Calculated properties

La3BiO7 (Cmcm), electrons | r2SCAN+SOC | S (900 K, doping 1e+18 cm⁻³) -622 μV/K | S (900 K, doping 1e+19 cm⁻³) -424 μV/K | S (900 K, doping 1e+20 cm⁻³) -233 μV/K | S (900 K, doping 1e+21 cm⁻³) -80 μV/K
ordered MgS0.8Se0.2 (C2/m) | PET-OMat-S (machine-learned potential) | bulk modulus B0 71 GPa
RbPt(SO4)2 (P-1) | r²SCAN | shortest S–O bond length 1.44 Å | shortest Pt–O bond length 1.96 Å | shortest Rb–O bond length 2.97 Å
Zr6W (R-3) | r²SCAN | cell volume per atom 22.0 Å^3/atom
HoRh2P2 (I4/mmm), H_i center | r²SCAN (remark: 4f moments left out) | interstitial hydrogen binding energy -0.95 eV | V(host + one H atom) − V(host) 3.2 Å³ | net cell magnetic moment change ΔM for one added H atom 0.03 μ_B
InSnTe (R-3m) | r2SCAN+rVV10 | single-axis rms displacement u_rms (In, 298 K) 0.154 Å
Sc11Cu4Al9 (Cmmm) | r²SCAN | computed VBM–CBM gap 0.00 eV
TiIrCu (Cmcm), fixed TiCoCu cell | r²SCAN | min. optical phonon freq. at Γ (imag. as negative) 62.55 cm-1
langasite-type Ca3Ga3TaSi2O14 | TASK | TASK-calculated energy separation between the lowest direct gap and the fundamental gap 0.10 eV
AgAlO2 (P63/mmc) | DFT-LDA | computed minimum vertical band gap 2.722 eV
Na3ErV2O8 (P21/c) | DD-r2SCANH (remark: 4f levels left out) | bandgap difference (lowest direct − fundamental, DD-r2SCANH) 0.06 eV
L12 PtPd3 | HSE | cell volume per atom 14.9 Å^3/atom
AgAu5Ga2 (Immm) | r²SCAN | bare conduction-electron plasma energy Ep 6.98 eV | unscreened plasma energy (minimum over polarisation directions) 6.19 eV | lowest plasmon frequency 11.10 eV | LSPR quality factor −ε′/ε″ (λ = 633 nm) 1.3 | solar absorptance αs (opaque) 25 % | daylight transmission at 10 nm thickness 30 %
RbCuScBr6 (P1) | r2SCAN+rVV10 shifted to the HSE06 gap | index of refraction at 589 nm for light polarized 12° from the c-axis 2.15 | RI at 589 nm (vibration direction 39° from b) 2.47 | refractive index at 589 nm in a direction 16° from the a axis 2.98
Li interstitial at the interface between GaAs and the Ge(001) substrate, 0.78×10¹⁴ cm⁻² | r²SCAN | energy of segregation from the germanium interior to the interface -0.09 eV | interface segregation energy with respect to a bulk-like site in GaAs -0.25 eV
FeBi2 (I4/mcm) | r²SCAN | largest atomic magnetic moment 3.00 μ_B | saturation magnetisation μ_0M_s 0.00 T | absolute DOS spin polarization at EF 0.00 % | E(lowest non-FM order) − E(FM) -24 meV per magnetic atom
Ag impurity in Cu at T = 550 K | r²SCAN | grain-boundary segregation free energy ΔG_seg -0.374 eV | ΔE_seg (deepest site) -0.613 eV | solute relaxation volume 6.21 Å³
Rh6Sn5B2 (P-62m) | r2SCAN+SOC (remark: The undoped crystal's own electrons and holes change the coefficient by 10 μV/K or more up to 10²¹ per cm³ at 300 K, up to 10²¹ at 600 K and up to 10²¹ at 900 K, and the second set's often at heavier doping and lower temperature too. Those values hang on the overlap, and on giving electrons and holes the same relaxation time. r2SCAN can close a real gap. HSE06 gives these bands no gap) | S (undoped, τ ∝ 1/DOS, 300 K) -4 μV/K | S (undoped, τ ∝ 1/DOS, 600 K) -3 μV/K | S (undoped, τ ∝ 1/DOS, 900 K) 1 μV/K
CaCo7Al16O32 (P-43m) | r2SCAN+U | calculated density 4.28 g/cm3 | energy above the convex hull of competing phases 20 meV per atom
CuScW2O8 (P-1) | r²SCAN | avg. Bader charge (Cu) 0.86 e | avg. Bader charge (Sc) 2.20 e | avg. Bader charge (W) 3.07 e | avg. Bader charge (O) -1.15 e
rock salt BaO (Fm-3m) | an optimally tuned hybrid with spin-orbit coupling | computed VBM–CBM gap 3.92 eV; vs lab value: band gap = 4.0 eV (rocksalt)
glassy B14Fe82Si4 | r²SCAN (remark: a learned potential made the glass) | harmonic phonon specific heat at 500 K 0.489 J g⁻¹ K⁻¹ | harmonic phonon specific heat at 600 K 0.496 J g⁻¹ K⁻¹
Li4Ta3NbO12 (R3), v_Li center, 3a site at (0, 0, 0.5) | r2SCAN with HSE06 band edges | unpaired electron number in the q = +1 state 0.00 | unpaired electron number in the q = 0 state 1 | unpaired electron number in the q = -1 state 0.00
HgZnSTe (I212121) | GGA-PBEsol | cell volume per atom 26.2 Å^3/atom
TlYMo2O8 (P-3m1) | HSE | computed VBM–CBM gap 5.07 eV
Nb2Ir2InSb (I-42d) | r²SCAN | Fröhlich coupling constant α for holes 0.220 | hole polaron binding energy 6.4 meV | m_pol (holes) 0.37 m_0 | ⟨ħω_LO⟩ 29 meV
Sr2Ag3Al (Cm) | r²SCAN | second-order elastic constant C44 17.6 GPa | second-order elastic constant C55 16.4 GPa | second-order elastic constant C66 19.1 GPa | second-order elastic constant C15 2.7 GPa | second-order elastic constant C25 6.1 GPa | second-order elastic constant C35 0.1 GPa
TiRh2Ir (P4/mmm) | r²SCAN | real relative permittivity (n² − k²) at 633 nm 8.9 | Im(ε) at 633 nm 45
Fr3LaNb2O8 (P-3m1) | r²SCAN | electron mass m* in the basal (ab) plane 0.41 m_0 | electron effective mass along c 0.44 m_0
Nb4SnB2As (P-6m2) | r²SCAN | bare conduction-electron plasma energy Ep 3.44 eV | unscreened plasma energy (minimum over polarisation directions) 3.36 eV | lowest plasmon frequency 19.82 eV | solar absorptance αs (opaque) 48 % | daylight transmission at 10 nm thickness 25 % | energy width ΔE of the hyperbolic window 0.00 eV
Cd2Zn4S5Se (R3m), Al_Zn center (site 1 of 4), 1 of 16 replaced | r2SCAN+D3(BJ)-ATM | computed largest gap near EF 1.056 eV | computed energy gap between occupied and unoccupied states 0.000 eV
CuCoF5 (C2/c) | r2SCAN+U | cell volume per atom 12.5 Å^3/atom